With r²SCAN+rVV10, we obtain for the (001) face of C₁₄H₂₄ (C2/m) a surface ionization energy of 4.8 eV.

With r²SCAN+rVV10, we obtain for the (0001) face of tin(IV) sulfide (P6₃/mmc) (S termination above Sn, from the bulk band edges) a surface ionization energy of 7.1 eV. Experiment gives SnS2 (P-3m1) a surface ionisation energy of 6.44 eV (single crystal, 300 K, slight surface contamination, possible band bending, XPS).

Calculations on the (010) face of Hg₂Te₃Zn (Cc) (HgZnTe termination above Te, from the bulk band edges) with r²SCAN+rVV10 yield a surface ionization energy of 5.2 eV.

Calculations on the (100) face of BaCu₂S₂ (Pnma) (Ba termination above S, from the bulk band edges) with r²SCAN yield a surface ionization energy of 2.8 eV.

With r²SCAN, we obtain for the (010) surface of Ba2Bi2O2Te3 (C2/m) (8.7 Å film) a surface ionization energy of 4.4 eV.

Calculations on the (100) face of cesium pentaborate (P2₁/c) (O termination above O and BO, from the bulk band edges) with HSE06 yield a surface ionization energy of 9.0 eV.

Calculations on the (110) face of CoCl₂·H₂O (Pna2₁) (H termination above H and O, from the bulk band edges) with HSE06 yield a surface ionization energy of 7.1 eV.

Calculations on the (101̄0) face of Br₂ClCs₃ (P3̄m1) (4.3 Å thick) with vdW-DF3-opt2 yield a surface ionization energy of 5.1 eV.

Calculations on the (110) face of chalcopyrite GeSb₂Zn with r²SCAN+D4 yield a surface ionization energy of 4.7 eV.

With r²SCAN, we obtain for the (100) face of O₅Sr₂W (C2/c) (Sr termination above 2 O, from the bulk band edges) a surface ionization energy of 3.7 eV.

Calculations on the (001) face of Ba₃N₇P₃ (P2/c) (Ba termination above PN, from the bulk band edges) with HSE06 yield a surface ionization energy of 3.9 eV.

With r²SCAN+U, we obtain for the (100) face of Na₂O₈P₂V (P2₁/c) (O (out of NaO) termination above Na (out of NaO) and OP, from the bulk band edges) a surface ionization energy of 6.4 eV.

Calculations on the (101̄2) face of Ba₃O₂S (P3̄m1) (Ba termination above O, from the bulk band edges) with r²SCAN yield a surface ionization energy of 3.9 eV.

Calculations on the (112̄0) face of CdInPSe (R3m) (CdInPSe termination above CdInPSe, from the bulk band edges) with HSE06 yield a surface ionization energy of 5.9 eV.

Calculations on the (001) face of ordered Sc₀.₁₂₅Ga₀.₈₇₅N (Cm) (Ga₂N₂ termination above Ga₂N₂ and Ga₂N₂, from the bulk band edges) with HSE06 yield a surface ionization energy of 6.7 eV.

Calculations on the (0001) face of C₂O₆SrZn (R3̄) (half a layer of Zn termination above CO₃, from the bulk band edges) with HSE06 yield a surface ionization energy of 7.7 eV.

Calculations on the (101) surface of chalcopyrite BeSiAs2 (I-42d) (ending in half a plane of As over Be, from the bulk band edges) with r²SCAN yield a surface ionization energy of 4.9 eV.

Calculations on the (111) face of La₃SbSe₆ (Cmc2₁) (Sb termination above 2 Se, from the bulk band edges) with HSE06 yield a surface ionization energy of 5.3 eV.

With HSE06, we obtain for the (100) surface of Ba3Sn2P4 (P21/c) (ending in Ba (out of BaSn) over half a plane of P, half a plane of P, Sn, 2 Ba, Sn (out of BaSn) and P, from the bulk band edges) (remark: The ionisation energy lies outside the usual range, so it may be wrong) a surface ionization energy of 1.8 eV.

With PBEsol, we obtain for the (110) face of Br₄CaLi₂ (C2/m) (8.1 Å thick) a surface ionization energy of 7.1 eV.

With HSE06, we obtain for the (101̄0) face of Ba₃O₉TiZr₂ (P3̄m1) (half a layer of O termination above BaZrO, 2 O and BaZrO, from the bulk band edges) a surface ionization energy of 7.1 eV.

Calculations on the (110) face of wurtzite-derived magnesium germanium nitride (MgN termination above Mg, from the bulk band edges) with HSE06 yield a surface ionization energy of 5.9 eV.

Calculations on the (21̄1̄2) face of AsCs₃Sb₂Te₆Y₆ (P3̄1m) with r²SCAN+rVV10 yield a surface ionization energy of 4.2 eV.

With HSE06, we obtain for a 2D slab of Pt₃S₂Te₄ an ionization potential of 5.0 eV.